Computed values

With r2SCAN+U, we obtain for BaSr23Ni24O72 (space group Cm) a total magnetic moment of 0.00 μB/formula unit.

With GGA-PBE, we obtain for Cu3O4 (space group Fd-3m) a net moment per formula unit of 0.00 μB.

With HSEsol, we obtain for Ag3SbO4 (space group P4122) a total spin moment of 0.00 μB per formula unit.

Calculations on Al2VO5 (space group Cmcm) with r2SCAN+U (remark: the magnetic order is undecided) yield a total spin moment per formula unit of 1.00 μB.

With r²SCAN, we obtain for Zr2AuIn2 (space group P42/mmc) a total spin moment per formula unit of 0.00 μB.

With GGA-PBE, we obtain for VRh3Co3As4 (space group P-6m2) (remark: another spin order may be lower) a magnetic moment of 4.91 μB/formula unit.

Calculations on Pd2AuGa (space group P4/mmm) with r2SCAN+rVV10 yield a net magnetic moment of 0.00 μB/formula unit.

Calculations on BaSrCaH4F2 (space group I4mm) with r²SCAN yield a total magnetic moment of 0.00 μB per formula unit.

Calculations on Mg4GdCu (space group Cmmm) with PBE+U yield a net magnetic moment of 0.01 μB/formula unit.

With r²SCAN, we obtain for Gd3PbN (space group Pm-3m) a total spin moment per formula unit of 0.00 μB.

With MS1, we obtain for CaCu3SiGe3O12 (space group R-3) (remark: another spin order may be lower) a total spin moment of 3.0 μB/formula unit.

Calculations on ScZr3Os4 (space group Im-3m) with GGA-PBEsol yield a net magnetisation per formula unit of 0.00 μ_B.